{"compound": "CoPdNi3", "space_group": "Imm2, #44", "system": "+2.4% uniaxial deformation along [001], cell otherwise fixed", "method": "PBEsol+DMFT", "electronic heat capacity coefficient γ [mJ/(mol K²)]": 142.80}